Simulation summary

1. Ti10PdSb5 (C2, monoclinic), neutral antimony vacancy defect (next to 10 Ti), 32-atom cell, from the pure elements: DFT (PBEsol) E_form 4.25 eV
2. Mo4S7Se (P3m1), neutral S vacancy (site 5 of 7), 36-atom cell, from the pure elements: DFT (LDA) (remark: doubtful: it includes the strain energy of another functional's geometry) E_form 3.58 eV
3. YMg2Ti3S8 (R-3m, rhombohedral): DFT (r2SCAN) in-plane electron effective mass m*_ab 2.3 m_0, electron effective mass along the c axis 1.7 m_0
4. CaNi2Fe(PO4)3 (Imma, orthorhombic), at 600 K: r2SCAN+U phonon frequency below which 50% of the heat is carried 65 cm^-1, phonon frequency below which 90% of the heat is carried 395 cm^-1
5. CsOsC3O3Cl3 (P21/c, monoclinic): DFT (r2SCAN) heat of formation -1.16 eV/atom
6. Sr5SnTe6 (C2/m, monoclinic): r2SCAN+rVV10 lattice vibrational free energy at 50 K 16 meV atom⁻¹, lattice vibrational free energy at 100 K 8 meV atom⁻¹, lattice vibrational free energy at 200 K -23 meV atom⁻¹, lattice vibrational free energy at 298 K -66 meV atom⁻¹, lattice vibrational free energy at 600 K -241 meV atom⁻¹, lattice vibrational free energy at 1000 K -535 meV atom⁻¹
7. ZrAuZn (P-62m): DFT (r2SCAN) size of the Zn NMR quadrupolar coupling C_Q 6.27 MHz, highest pure quadrupole resonance frequency of zinc 1.72 MHz
8. Mg2Zn2STe3 (Pmm2, orthorhombic), +3% uniaxial strain along [100], other dimensions held: DFT (r2SCAN) lowest zone-center optical phonon frequency (negative if imaginary) 47.80 cm^-1, average ε_∞ 5.975, n_avg (long-wavelength limit, mean over directions) 2.444
9. ZrRh2IrB (P4/mmm, tetragonal): DFT (r2SCAN) average atomic basin volume of zirconium from Bader analysis 12.7 Å3, average atomic basin volume of rhodium from Bader analysis 16.4 Å3, average atomic basin volume of iridium from Bader analysis 18.9 Å3, average atomic basin volume of boron from Bader analysis 5.8 Å3
10. Sm8Pd7TlSb16 (I-4m2, tetragonal): DFT (PBEsol) modulus of elasticity in shear 34 GPa, E 88 GPa
11. zircon-type BiVO4: vdW-DF3-opt2 heat of formation -2.13 eV/atom
12. zinc-blende ZnTe, tellurium antisite on the zinc site: hybrid DFT (HSE06) trap level E_t − E_v (-2/-1) 1.52 eV, trap depth E_c − E_t (-2/-1) 0.80 eV
13. NaCaSiO3(OH) (P21), La on Ca's site, in the growth that favours it most: r2SCAN with HSE06 band edges (remark: further charges may be stable) ΔH_f (E_F = E_VBM + E_g/2) 0.99 eV
14. Ag2HfF6 (P-62m): DFT (r2SCAN) distance to the convex hull 15 meV atom⁻¹, cohesive energy 4.73 eV/atom, mass density 7.57 g cm⁻³, energy of formation including the spin-orbit interaction -2.793 eV/atom
15. ScInTe3 (Cmc21, orthorhombic), substitutional cobalt impurity at the scandium site: r2SCAN+rVV10 with HSE06 band edges acceptor ionization energy (-1/0) 0.29 eV, trap depth E_c − E_t (-1/0) 0.87 eV, trap level E_t − E_v (-2/-1) 1.05 eV, trap depth E_c − E_t (-2/-1) 0.10 eV
16. epsilon-InSe, +1.2% uniaxial strain along [11-20]: rev-vdW-DF2 E_strained − E_unstrained 0.660 meV atom⁻¹, σ_uniaxial (tensile > 0) 0.599 GPa